Calculated properties

Formula; Space group; Method; Result
MgO2Zn; P-4m2; rigid-ion Morse (force field); "cell volume V 47.53 Å³; number of formula units Z 1"
CGe2Si2Sn; Cm; DFT (PBE); cell volume V (12 atoms) 232.4 Å³
F6HgKRb2; P-1; DFT (r2SCAN); "cell volume V 192.1 Å³; number of atoms in the cell 10"
Al4Co5Ta; P4/mmm; DFT (r2SCAN); cell volume V (10 atoms) 117.5 Å³
AsIn4P2Sb; R3m; DFT (r2SCAN); cell volume V (hexagonal axes, 24 atoms) 688.6 Å³
C2Li2N2OS; Pm; rev-vdW-DF2; "cell volume V 120.1 Å³; number of formula units Z 1; volume per atom 15.02 Å³"
B2InSc2; Cmmm; DFT (r2SCAN); cell volume V (Z = 2) 146.4 Å³
InOSr3; Pm-3m; DFT (r2SCAN); cell volume V (Z = 1) 141.0 Å³
Ag5AlMg2; Pbam; DFT (r2SCAN); "cell volume V 274.9 Å³; number of formula units Z 2; volume per atom 17.18 Å³"
Bi2Te5W; P1; r2SCAN+rVV10; "cell volume V 2049 Å³; number of formula units Z 8; volume per atom 32.01 Å³"
CdHg2Se3; Cc; r2SCAN+rVV10; "cell volume V 691.2 Å³; number of atoms in the cell 24"
Ag2K2SeTe; P-6m2; DFT (PBEsol); "cell volume V 173.1 Å³; number of formula units Z 1"
SiSn; I-4; GFN1-xTB (tight binding); cell volume V (20 atoms) 535.3 Å³
Cd3Se7Zn4; R3; DFT (r2SCAN); "cell volume V (hexagonal axes) 1057 Å³; number of atoms in the cell 42; volume per atom 25.16 Å³"
As2MgO4; C2/m; MACE-MPA-0 (machine-learned potential); "cell volume V (Z = 2) 217.8 Å³; volume per atom 15.56 Å³"
AgMg3; P63/mmc; DFT (PBE); cell volume V (8 atoms) 161.5 Å³
fluorite-type platinum dialuminide; -; PET-OMat-S (machine-learned potential); "cell volume V (12 atoms) 211.5 Å³; volume per atom 17.63 Å³"
MoPt2-type Pt2V; Immm; DFT (r2SCAN); cell volume V (Z = 2) 86.41 Å³
PbBi2RuO6; Pmm2; DFT (PBEsol); cell volume V (10 atoms) 161.6 Å³
K3La2AcS6; C2/m; r2SCAN+rVV10; "cell volume V 704.4 Å³; number of atoms in the cell 24"
B4Nb2Sc; Immm; DFT (LDA); "cell volume V 145.0 Å³; number of atoms in the cell 14"
NiRh; P4/mmm; DFT (PBEsol); "cell volume V 24.00 Å³; number of formula units Z 1"
CrLi2O4Sr; I-42m; LC-ωPBE; "cell volume V (Z = 2) 187.0 Å³; volume per atom 11.69 Å³"
CdCl2-type NiI2; R-3m; vdW-DF-cx; cell volume V (hexagonal axes, 9 atoms) 245.8 Å³
C4Sn3Ti6; P-6m2; DFT (r2SCAN); cell volume V (13 atoms) 184.9 Å³
BaMn2O6Th; P4/mmm; DFT (r2SCAN); "cell volume V 121.9 Å³; number of atoms in the cell 10"
CHfN3Ti3; I4mm; r2SCAN+D3(BJ); "cell volume V 162.2 Å³; number of atoms in the cell 16; volume per atom 10.14 Å³"
Li2NbO6Ta; R3; DFT (LDA); "cell volume V (hexagonal axes) 319.8 Å³; number of formula units Z 3; volume per atom 10.66 Å³"
SSeSn2; P4/mmm; DFT (LDA); "cell volume V 97.82 Å³; number of atoms in the cell 4; volume per atom 24.45 Å³"
FePt2; P-3m1; PET-OMat-S (machine-learned potential); "cell volume V 43.87 Å³; number of formula units Z 1"
Cs2TeOF4; Cmcm; r2SCAN+rVV10; "cell volume V 670.7 Å³; number of atoms in the cell 32; volume per atom 20.96 Å³"
ZrNbCO; P4/mmm; MACE-MPA-0 (machine-learned potential); cell volume V (Z = 1) 46.91 Å³